Formula, Symmetry, System, Method, Remark, Result
HoCl2F, Immm, -, r²SCAN+rVV10, -, nearest neighbours (Ho–F) 2.14 Å; nearest neighbours (Ho–Cl) 2.64 Å
SrCuInTe3, "P21/m, monoclinic", -, r²SCAN+rVV10, -, elastic constant (C46) 2.4 GPa
AlBrI2, "P-1, triclinic", at a pressure of 4 GPa, GW (G₀W₀@HSE06), -, theoretical band gap 4.5 eV
Cu2HfS2Se, "C2/m, monoclinic", -, PET-OMAD-S (machine-learned potential), -, energy of formation -0.9 eV/atom
AuSb, "P63/mmc, hexagonal", (10-10) facet, r²SCAN+rVV10, -, surface energy 0.6 J/m2
Cs3BaCa2H9, "P-3m1, trigonal", -, HSE06, -, theoretical least direct gap 3.76 eV; theoretical band gap with spin-orbit coupling 3.75 eV
V3OF11, P21, -, r²SCAN+U+rVV10 shifted to the HSE06 gap, -, onset of direct absorption at 1 per μm 4.80 eV; theoretical onset above band gap 0.95 eV; onset of direct absorption at 10 per μm 5.62 eV; direct absorption at 589 nm 0.00 per μm; efficiency of an ideal solar cell 0.5 μm thick by direct absorption 0.0 %
Na2Cu(SO4)2·2H2O, "P21/c, monoclinic", -, r2SCAN, -, bulk over shear modulus 1.79; longitudinal sound speed 5.21 km/s; transverse sound speed 2.95 km/s; mean sound speed 3.28 km/s; Debye temperature 453 K; minimum lattice thermal conductivity 1.3 W/(m K)
zinc-blende HgSe, F-43m, -, HSE06+SOC, -, undoped Seebeck coefficient with scattering by density of states (300 K) -67 μV/K; undoped Seebeck coefficient with scattering by density of states (600 K) -58 μV/K; undoped Seebeck coefficient with scattering by density of states (900 K) -52 μV/K
BiInS3, "Pnma, orthorhombic", -, r²SCAN and r²SCAN+rVV10, -, electronic permittivity 8.81; ionic permittivity 19.3; refractive index 2.97; birefringence 0.251; reflectance below the gap 0.246; electronic polarisability 20.6 Å³ per formula unit
SrIr3Si7, "R-3c, rhombohedral", -, r2SCAN, -, bulk modulus 171 GPa
ordered Sn0.25Ge0.75O2, "Pmmm, orthorhombic", "aluminum at the germanium position (site 3 of 3), site fraction 1/9", HSE06, -, theoretical widest gap near the Fermi level 2.704 eV; theoretical gap between filled and empty levels 0.000 eV; largest spin moment on one atom 0.148 μB
Be3B, "Pnma, orthorhombic", -, r2SCAN, -, volume 8 Å³/atom
FeNiZn, "I4mm, tetragonal", -, r2SCAN, -, magnetisation 1.03 T; spin polarisation at Fermi level -40 %
MgZnSSe, "Pmm2, orthorhombic", +2% equibiaxial strain in (001), HSE06, -, volume 23 Å³/atom
Ti6Mn5Rh, Immm, -, r2SCAN, -, density 6.70 g/cm³
P63/mmc NiAs(10-10) on Fm-3m LaS(100), -, -, r²SCAN+rVV10, -, work of separation 1.80 J/m²; shortest distance across 2.90 Å; contact potential 3.07 eV
YAgTe2, "P3m1, trigonal", "element: Ag, temperature: 600, vacancies: 0", "PET-MAD corrected by r²SCAN+rVV10, by classical dynamics", -, "log tracer diffusion coefficient of Ag (or its upper limit) at 600 K in the perfect crystal -5.27 log₁₀ of cm²/s; log10 of Ag's ionic conductivity (or its upper limit) at 600 K in the perfect crystal, in dynamics under a potential corrected by DFT -0.77 S/cm; activation energy of Ag's diffusion in the perfect crystal, in dynamics under a potential corrected by DFT 0.21 eV"
Ba2SrAs, "R3m, rhombohedral", -, r²SCAN+rVV10, -, net moment 0.2 μB/atom
V5W2Ir, I4/mmm, -, r2SCAN, -, states at Fermi level with spin-orbit coupling 0.42 per eV per atom; cohesive energy with spin-orbit coupling 5.88 eV/atom
Zr2HfS4Se2, "Cm, monoclinic", keeping the Zr2TiS4Se2 lattice, HSE06+D3(BJ), -, theoretical smallest direct gap 1.517 eV
Sr2BiTaO6, Amm2, -, PBEsol, -, energy of formation -2.5 eV/atom
lanthanum diarsenide, "P21/c, monoclinic", (10-2) facet, r2SCAN, -, surface energy 0.6 J/m2
SrZrP2, "R3m, rhombohedral", -, r2SCAN, -, unscreened plasma energy of free electrons 1.50 eV; least unscreened plasma energy over polarisations 1.00 eV; lowest plasmon 15.58 eV; sunlight absorbed by an opaque piece 60 %; daylight through a 10 nm film 53 %; width of hyperbolic range 0.03 eV
HfZrO4, Pc, "Y on Hf's site next to Y on Zr's site, an ordered alloy", HSE06, the host may rearrange around Y_Hf–Y_Zr(+1), transition level above valence band (+1/0) 0.56 eV; transition level below conduction band (+1/0) 5.03 eV
TiAuAl2, "P4/mmm, tetragonal", -, PBEsol, -, lowest optical phonon at the zone centre (negative if imaginary) 133.0 cm⁻¹; resistivity from phonons at 300 K (in the basal plane) 14.34 μΩ cm; resistivity from phonons at 300 K (along c) 11.37 μΩ cm; electron-phonon coupling constant λ 0.243; electrons' mean free path at 300 K 10.29 nm
Sr2Pt3Zn4Sn, "P-4m2, tetragonal", -, r2SCAN, "metallic, and in good metals electrons carry most of the heat", bulk over shear modulus 3.15; longitudinal sound speed 3.68 km/s; transverse sound speed 1.74 km/s; mean sound speed 1.96 km/s; Debye temperature 214 K; minimum lattice thermal conductivity 0.54 W/(m K)
BP2H5, P1, -, r²SCAN+rVV10, -, electron density of states mass 1.7 m_e; effective density of conduction states at 300 K 5.4e+19 per cm³; distance to the next conduction band 0.62 eV; hole mass 1.3 m_e; hole density of states mass 3.3 m_e; effective density of valence states at 300 K 1.5e+20 per cm³
KSr2Cr2F11, "I4/mmm, tetragonal", -, r²SCAN+U, -, electron density of states mass 4.0 m_e; effective density of conduction states at 300 K 2e+20 per cm³; distance to the next conduction band of its spin 0.10 eV; hole mass 18 m_e; hole density of states mass 14 m_e; effective density of valence states at 300 K 1.3e+21 per cm³
Pb2HfNbO6, "P4/mmm, tetragonal", "P4/mmm site ordering, fraction of unlike pairs = 33%", LDA, -, density of states within about 0.4 eV of the Fermi level 0.333 states/eV per atom
Ca3Mg2Ag3, "P63/mcm, hexagonal", -, r2SCAN, -, interband ε2 (0.5 eV) 95; interband ε2 (0.75 eV) 59; interband ε2 (1 eV) 34; interband ε2 (1.25 eV) 21; interband ε2 (1.5 eV) 13; interband ε2 (2 eV) 9.1
Rb2Li2SiO4, "P-1, triclinic", "cerium at the lithium position, 2i site at (0.2, 0.59, 0.42), under the growth conditions most favorable for the defect", r²SCAN with HSE06 band edges, -, formation energy with Fermi level in mid gap 2.16 eV